[DFT (r2SCAN)] CuAl3O5 [Pmn2_1]: crystallographic density Dx = 4.21 g/cc, signed distance to the hull of all other phases (positive above) = 65 meV per atom, cohesive energy per atom = 6.00 eV per atom
[DFT (r2SCAN)] Li3SbO4 [I-43m]: crystallographic density Dx = 4.56 g/cc, signed distance to the hull of all other phases (positive above) = 40 meV per atom, cohesive energy per atom = 4.31 eV per atom
[r2SCAN+rVV10] NiSnSb2S6 [P-3m1]: crystallographic density Dx = 4.69 g/cc, signed distance to the hull of all other phases (positive above) = 68 meV per atom, cohesive energy per atom = 3.59 eV per atom, electronic density of states at the Fermi level N(EF) = 0.09 per eV per atom
[DFT (r2SCAN)] full-Heusler Fe2MnSi: crystallographic density Dx = 7.49 g/cc, signed distance to the hull of all other phases (positive above) = 85 meV per atom, cohesive energy per atom = 4.49 eV per atom, electronic density of states at the Fermi level N(EF) = 0.58 per eV per atom
[r2SCAN+rVV10] amorphous Nb62Ti20Al11Si7 oxide (remark: a learned potential made the glass): mass density ρm = 4.12 g/cc
[DFT (r2SCAN)] Hf6NiAl2 [P-62m]: crystallographic density Dx = 11.22 g/cc, signed distance to the hull of all other phases (positive above) = -25 meV per atom, cohesive energy per atom = 5.92 eV per atom, electronic density of states at the Fermi level N(EF) = 0.80 per eV per atom
[r2SCAN+U+rVV10] melilite-type Ba2CoGe2O7: crystallographic density Dx = 5.07 g/cc, signed distance to the hull of all other phases (positive above) = -16 meV per atom
[r2SCAN+rVV10] a-Ge14Sb9Te71Se6 (remark: a learned potential made the glass): dens. = 5.495 g/cc, elastic modulus (E) = 19.081 GPa, CN_avg = 2.497, mean nearest-neighbour bond distance = 2.740 Å, ΔEf = 0.044 eV per atom
[DFT (r2SCAN)] SnAl2GeP4 [Amm2], 0% unlike-species pairs, Amm2 ordering: crystallographic density Dx = 3.623 g/cc, ⟨dNN⟩ = 2.387 Å, unit-cell parameter a = 3.883 Å, lattice parameter b = 9.083 Å, cell parameter along the c axis = 9.594 Å
[r2SCAN+U] ScTi2O5 [Cc]: crystallographic density Dx = 4.07 g/cc, signed distance to the hull of all other phases (positive above) = 18 meV per atom
[r2SCAN+rVV10] a-Hf0.54Si0.25Al0.21O1.153N0.494 (remark: a learned potential made the glass): mass density ρm = 7.08 g/cc
[DFT (r2SCAN)] YSc2N3 [P-3m1]: crystallographic density Dx = 4.91 g/cc, signed distance to the hull of all other phases (positive above) = 54 meV per atom, cohesive energy per atom = 6.48 eV per atom